When tetragonal Ta6MnFe in I4/mmm is calculated with DFT-r2SCAN, the electric field gradient (EFG) V_zz at manganese nuclei is -3.80 ×10²¹ V/m², the Mn quadrupolar asymmetry parameter η_Q is 0.00, the abs(C_Q) for Mn is 30.3 MHz, the highest-frequency Mn NQR line is 9.09 MHz, the electric field gradient (EFG) V_zz at iron nuclei is -3.21 ×10²¹ V/m² and the Fe quadrupolar asymmetry parameter η_Q is 0.00.
When monoclinic Ba3Fe2Ta6O21 in C2/c is calculated with r2SCAN+U, the average volume per atom is 14 Å³ per atom.
When N on O's site in 2H-BaNiO3 in P63/mmc (in the growth that favours it most) is calculated with r2SCAN with HSE06 band edges, the defect formation energy of the +1 charge state for E_F at the valence band edge is 2.08 eV, the defect formation energy of the 0 charge state for E_F at the valence band edge is 3.31 eV and the defect formation energy of the -1 charge state for E_F at the valence band edge is 5.87 eV.
We ran r2SCAN+rVV10 on Zr2TiSnO8 in Pmma (remark: doubtful: it includes the strain energy of another functional's geometry) and found that its mixing energy relative to ZrTiO4 and ZrSnO4 in the Pmma structure is -1.288 meV per atom.
We ran r2SCAN+rVV10 on monoclinic SnSeS in C2/m (absolute temperature 600 K) and found that its κ_ph is 4.0 W m-1 K-1, its lattice thermal conductivity without isotope scattering is 4.0 W m-1 K-1, its lattice thermal conductivity including grain-boundary scattering (100 nm grains) is 2.8 W m-1 K-1, its thermal diffusivity due to phonons is 2.4 mm²/s, its isochoric heat capacity Cv is 1.62 MJ/(m³ K) and its heat-capacity-weighted anharmonic linewidth (% of frequency) is 4.7.
We ran DFT-r2SCAN on the 119Sn Mössbauer spectrum of Sc2SnO in Pnma and found that its isomer shift at Sn nuclei (CaSnO3 or SnO2 standard) is 1.92 mm/s, its electric quadrupole splitting at the tin nucleus is -2.00 mm/s, its electric field gradient (EFG) V_zz at tin nuclei is 21.5 ×10²¹ V/m² and its Sn quadrupolar asymmetry parameter η_Q is 0.87.
We ran r2SCAN+rVV10 on monoclinic C14H19NO5S in P21 and found that its m*_DOS (electrons) is 10 m0, its effective conduction band density of states (300 K) is 8.2e+20 cm⁻³, its CB1–CB2 separation is 0.00 eV, its hole effective mass m_p* is 11 m0, its hole DOS effective mass is 12 m0 and its effective DOS N_v (T = 300 K) is 1e+21 cm⁻³.
When Ni on V's site in BiVO4 in Pbcn is calculated with r2SCAN with HSE06 band edges (remark: further charges may be stable), the number of unpaired electrons per defect of charge +2 is 1 and the number of unpaired electrons per defect of charge -3 is 2.
When monoclinic Mg2Ni7 in C2/m is calculated with PBEsol+DMFT at 600 K with a fixed double counting, the magnetic-ion contribution to the states at the poorer edge of the DMFT gap (0 if there is no gap or a wide band sets it) is 0.00 %.
We ran DFT-r2SCAN on tetragonal LaMnGa6 in P4/mmm and found that its total magnetic moment per atom is 0.4 μB/atom.
When tetragonal ZrTiN2 in P4/mmm is calculated with DFT-r2SCAN, the compression modulus is 272 GPa.
When tetragonal Sc5RhCu4 in P4/mmm is calculated with DFT-r2SCAN, the elastic constant C11 is 151 GPa, the elastic constant C12 is 82.1 GPa, the elastic constant C13 is 78.1 GPa, the elastic constant C33 is 155 GPa, the elastic constant C44 is 49.5 GPa and the elastic constant C66 is 52.5 GPa.
We ran r2SCAN with hybrid band edges on amorphous GeMgO3 on GaN (remark: a learned potential made the glass; this method failed a lab check: barrier for electrons) and found that its conduction band discontinuity ΔE_c (positive if higher in the insulator) is 1.316 eV.
When orthorhombic Mg14MnBi in Amm2 is calculated with DFT-r2SCAN, the average QTAIM atomic volume of Mg is 17.5 Å^3, the average QTAIM atomic volume of Mn is 49.4 Å^3 and the average QTAIM atomic volume of Bi is 47.5 Å^3.
We ran DFT-r2SCAN on Rh5Ir6Zn in Immm and found that its reflectivity for light of wavelength 450 nm is 75 %, its reflectivity for light of wavelength 550 nm is 78 %, its reflectivity for light of wavelength 633 nm is 79 % and its reflectivity for light of wavelength 650 nm is 79 %.
When a vacancy on the Mo sublattice in hexagonal W7MoSe16 in P-6m2 (defect formation energy minimized over growth conditions) is calculated with r2SCAN+rVV10 with HSE06 band edges, the defect formation energy of the -4 charge state for E_F at the valence band edge is 8.29 eV.
We ran DFT-r2SCAN on tetragonal MgC2 in P42/mnm and found that its elastic shear modulus is 29 GPa and its tensile modulus is 78 GPa.
We ran r2SCAN+rVV10 on RbK2Na3Br6 in C2/m and found that its m*_DOS (electrons) is 0.36 m0, its effective conduction band density of states (300 K) is 5.3e+18 cm⁻³, its CB1–CB2 separation is 1.45 eV, its hole effective mass m_p* is 3.4 m0, its hole DOS effective mass is 4.8 m0 and its effective DOS N_v (T = 300 K) is 2.6e+20 cm⁻³.
When monoclinic Ba2ZnSbP in P21/m is calculated with r2SCAN+rVV10, the electric field gradient (EFG) V_zz at zinc nuclei is 11.4 ×10²¹ V/m², the Zn quadrupolar asymmetry parameter η_Q is 0.58, the abs(C_Q) for Zn is 33.7 MHz, the highest-frequency Zn NQR line is 9.56 MHz, the electric field gradient (EFG) V_zz at antimony nuclei is 10.9 ×10²¹ V/m² and the Sb quadrupolar asymmetry parameter η_Q is 0.78.
When rhombohedral Li4Pb3O8 in R-3m is calculated with DFT-r2SCAN, the average volume per atom is 13 Å³ per atom.
When tetragonal Mn2Co2NiRhGa2 in P-4m2 is calculated with r2SCAN + spin-orbit coupling, the Ni orbital moment for magnetization along the c axis is 0.019 μ_B, the Rh orbital moment for magnetization along the c axis is -0.015 μ_B, the Ni orbital moment for magnetization along the a axis is 0.019 μ_B and the Rh orbital moment for magnetization along the a axis is -0.015 μ_B.
We ran DFT-r2SCAN on orthorhombic La2SnO5 in Pnma and found that its vibrational free energy at 50 K is 54 meV per atom, its vibrational free energy at 100 K is 52 meV per atom, its vibrational free energy at 200 K is 39 meV per atom, its vibrational free energy at 298 K is 19 meV per atom, its vibrational free energy at 600 K is -84 meV per atom and its vibrational free energy at 1000 K is -276 meV per atom.
We ran Stillinger-Weber (force field) on monoclinic HgZn4S3Te2 in Cm and found that its compression modulus is 85 GPa.
When monoclinic KCmGeSe4 in P21 is calculated with r2SCAN+rVV10, the shortest Ge–Se bond length is 2.32 Å, the nearest-neighbour distance d(Cm–Se) is 2.96 Å and the shortest K–Se bond length is 3.30 Å.